## Cs2PuI2Cl2 (I4/mmm)
r²SCAN+rVV10 results
distance to the convex hull: 38 meV/atom
E_coh: 3.54 eV atom⁻¹
density of states at the Fermi energy: 0.06 per eV per atom
Sommerfeld parameter γ from the bare DOS at EF: 0.98 mJ/(mol K²)
mass density: 4.69 g/cm3
SOC-corrected formation energy: -1.941 eV atom⁻¹

## NiRhZn (P-3m1)
r2SCAN results
distance to the convex hull: 72 meV/atom
E_coh: 4.07 eV atom⁻¹
density of states at the Fermi energy: 0.41 per eV per atom
Sommerfeld parameter γ from the bare DOS at EF: 2.88 mJ/(mol K²)
mass density: 10.04 g/cm3

## CaPd6Cu6 (Immm)
r2SCAN results
distance to the convex hull: 0.0 meV/atom
E_coh: 4.11 eV atom⁻¹
density of states at the Fermi energy: 0.28 per eV per atom
Sommerfeld parameter γ from the bare DOS at EF: 8.7 mJ/(mol K²)
mass density: 9.50 g/cm3

## Co5Cr3O16 (Cm)
r²SCAN+U results
distance to the convex hull: 218 meV/atom
density of states at the Fermi energy: 0.14 per eV per atom
Sommerfeld parameter γ from the bare DOS at EF: 8.2 mJ/(mol K²)
mass density: 5.03 g/cm3

## Mg5Cu6Zn (Immm)
r2SCAN results
distance to the convex hull: 73 meV/atom
E_coh: 2.85 eV atom⁻¹
density of states at the Fermi energy: 0.26 per eV per atom
Sommerfeld parameter γ from the bare DOS at EF: 7.3 mJ/(mol K²)
mass density: 5.35 g/cm3

## V4AuC2S (P-6m2)
r2SCAN results
distance to the convex hull: 87 meV/atom
E_coh: 5.68 eV atom⁻¹
density of states at the Fermi energy: 0.73 per eV per atom
Sommerfeld parameter γ from the bare DOS at EF: 13.76 mJ/(mol K²)
mass density: 8.03 g/cm3
SOC-corrected formation energy: -0.648 eV atom⁻¹

## Ta2CTeSe (P3m1)
r²SCAN+rVV10 results
distance to the convex hull: 0.0 meV/atom
E_coh: 6.66 eV atom⁻¹
density of states at the Fermi energy: 0.19 per eV per atom
Sommerfeld parameter γ from the bare DOS at EF: 2.25 mJ/(mol K²)
mass density: 10.48 g/cm3
SOC-corrected formation energy: -0.740 eV atom⁻¹

## Co2Pd9Cu (P4/mmm)
r2SCAN results
distance to the convex hull: 26 meV/atom
E_coh: 4.20 eV atom⁻¹
density of states at the Fermi energy: 0.94 per eV per atom
Sommerfeld parameter γ from the bare DOS at EF: 26.6 mJ/(mol K²)
mass density: 11.09 g/cm3

## Sc6C3Se2 (C2/m)
r2SCAN results
distance to the convex hull: 0.0 meV/atom
E_coh: 5.91 eV atom⁻¹
density of states at the Fermi energy: 0.36 per eV per atom
Sommerfeld parameter γ from the bare DOS at EF: 9.3 mJ/(mol K²)
mass density: 4.06 g/cm3

## Ta2FeGa3 (P63/mmc)
r2SCAN results
distance to the convex hull: 0.0 meV/atom
E_coh: 5.11 eV atom⁻¹
density of states at the Fermi energy: 0.29 per eV per atom
Sommerfeld parameter γ from the bare DOS at EF: 4.14 mJ/(mol K²)
mass density: 11.88 g/cm3
SOC-corrected formation energy: -0.262 eV atom⁻¹

## AgIn2Ga9 (P4/mmm)
r2SCAN results
distance to the convex hull: 137 meV/atom
E_coh: 2.65 eV atom⁻¹
density of states at the Fermi energy: 0.38 per eV per atom
Sommerfeld parameter γ from the bare DOS at EF: 10.8 mJ/(mol K²)
mass density: 6.78 g/cm3

## Co2SiP (P21/c)
r2SCAN results
distance to the convex hull: 0.0 meV/atom
E_coh: 4.89 eV atom⁻¹
density of states at the Fermi energy: 0.17 per eV per atom
Sommerfeld parameter γ from the bare DOS at EF: 1.56 mJ/(mol K²)
mass density: 6.50 g/cm3